First-principles data

monoclinic Ga2O3, F-on-O substitution neighboring a C-on-O substitution by r²SCAN (remark: C_O–F_O(+5) may not be converged; the host may rearrange around C_O–F_O(+3)) => charge-state transition level (+3/+5) referenced to the VBM 0.91 eV